Calculated properties

MACE-MPA-0 (machine-learned potential) predicts that Sr2NbO4 [No. 139] has a bulk modulus B_0 of 118 GPa.
DFT-HSE06 gives In2Al2PSb3 [R3m] a bulk modulus B_0 of 54 GPa.